Computed values

TiF in R-3m by r2SCAN+D3(BJ) → unit cell volume (hexagonal axes, Z = 6) 154.5 Å³, volume per atom 12.88 Å³
Sc2AlN3 in P-3m1 by PET-MAD-S 1.6 (machine-learned potential) → unit cell volume 61.55 Å³, number of formula units Z 1
Ni₄In₂SnBi₅ in P4̄2m by PET-OMat-S (machine-learned potential) → unit cell volume (12 atoms) 277.0 Å³, volume per atom 23.08 Å³
Au₃Sn₂Bi in P2₁/m by r2SCAN → unit cell volume (12 atoms) 287.1 Å³
Sr₃Cu₂O₄ in C2/c by r2SCAN → unit cell volume (72 atoms) 1112 Å³
PdIn₃Zn₄ in P4/mmm by r2SCAN → unit cell volume 148.3 Å³, number of formula units Z 1
Ti₆Cd₂C in Fm3̄m by MACE-MPA-0 (machine-learned potential) → unit cell volume 585.0 Å³, number of formula units Z 4
sphalerite ZnSe by vdW-DF-C09 → unit cell volume 179.8 Å³, number of formula units Z 4, volume per atom 22.48 Å³